Simulation summary

La3BiN (space group P-1, No. 2)
functional: r²SCAN+rVV10
computed fundamental gap including spin–orbit effects: 0.00 eV

GaSbP (P content 62.2%) (space group F-43m, No. 216), randomly substituted solid solution
functional: HSE06
computed fundamental gap including spin–orbit effects: 1.41 eV
computed bandgap bowing coefficient b: 2.44 eV
SOC-corrected bandgap bowing parameter: 2.56 eV